Compound & Space group & Theory & Unit-cell volume [Å³] & Number of atoms in the cell \\
\hline
intermetallic CrPtNi6 & P4/mmm & PET-OMat-S (machine-learned potential) & 92.13 & 8 \\